Simulation summary

| formula | symmetry | system | functional | remark | result |
|---|---|---|---|---|---|
| SrMgZnF6 | P-31c | F vacancy, in the growth that favours it most | r2SCAN with HSE06 band edges | further charges may be stable | defect formation energy of the +1 charge state for EF at the valence band edge -3.39 eV; defect formation energy of the 0 charge state for EF at the valence band edge 2.44 eV; defect formation energy of the -1 charge state for EF at the valence band edge 8.26 eV |
| C6H2O2F4 | P2_1/c | - | r2SCAN+rVV10 | - | slope of Eg versus pressure -23.2 meV/GPa; calculated slope of Eg versus the natural logarithm of volume 0.35 eV; calculated dE_g^dir/d ln V 0.01 eV; bulk modulus 15.3 GPa |
| Hg3CdS4 | Pmn2_1 | S(Cd) | DD-RSH-CAM | further charges may be stable | E(1+/0) - E_VBM 0.75 eV; E_CBM - E(1+/0) 0.37 eV |
| In4GaAsSb4 | R3m | neutral As-on-In antisite (site 1 of 4), 30-atom cell | DFT (LDA) | - | N(E) within ~0.4 eV of EF 0.132 states/eV per atom |